Calculated properties

Crystal  Symmetry  Functional  Result
Tb2Rh3Ge5  Ibam, orthorhombic  DFT (r2SCAN)  volume of the unit cell (Z = 4) 708.8 Å³
Pd7In  I4/mmm, tetragonal  hybrid DFT (HSE06)  volume of the unit cell 247.0 Å³; number of atoms in the cell 16; volume per atom 15.44 Å³
Zr6CuAuAl4  I4/mmm  HSEsol  volume of the unit cell (24 atoms) 442.1 Å³
Ca2CdTe3  Immm, orthorhombic  DFT (PBEsol)  volume of the unit cell 360.7 Å³; number of formula units Z 2
Ca2Cl3Br  P-6m2  PET-OMAD-S+D3(BJ) (machine-learned potential)  volume of the unit cell (6 atoms) 198.5 Å³; volume per atom 33.09 Å³
Ca5Mg2Ni2  Cmce  DFT (r2SCAN)  volume of the unit cell (Z = 4) 1016 Å³
CuCrO4  Cmcm  r2SCANh  volume of the unit cell 279.6 Å³; number of atoms in the cell 24
Ta2Nb2C3  C2/m  DFT (r2SCAN)  volume of the unit cell (14 atoms) 174.4 Å³
Sm2MgSiO6  R-3  DFT (r2SCAN)  volume of the unit cell (hexagonal axes) 315.9 Å³; number of atoms in the cell 30
Hf3IrCu2  P-3m1, trigonal  DFT (r2SCAN)  volume of the unit cell 101.6 Å³; number of atoms in the cell 6
AsSeCl  P2_1/c, monoclinic  r2SCAN+rVV10  volume of the unit cell (Z = 4) 337.8 Å³
TaTiIr10  Pmmm  DFT (PBEsol)  volume of the unit cell (12 atoms) 171.8 Å³
NbFe2Au8  C2/m, monoclinic  PET-OMat-S (machine-learned potential)  volume of the unit cell (22 atoms) 373.1 Å³
Zr3SiGe2  C2/c  DFT (r2SCAN)  volume of the unit cell (Z = 4) 440.5 Å³
BaMgAg2Al  I-4m2, tetragonal  MACE-MPA-0 (machine-learned potential)  volume of the unit cell 254.8 Å³; number of atoms in the cell 10
KLa2NbO6  C2/m, monoclinic  hybrid DFT (HSE06)  volume of the unit cell 630.0 Å³; number of atoms in the cell 40